When double perovskite LiSr2ReO6 (space group No. 87) is calculated with r²SCAN with spin–orbit coupling, the SOC-induced valence-band spin splitting is 0.00 meV, the spin-splitting parameter α of the valence band is 0.00 eV Å, the SOC-induced conduction-band spin splitting is 0.00 meV and the k-linear conduction-band spin-splitting coefficient is 0.00 eV Å.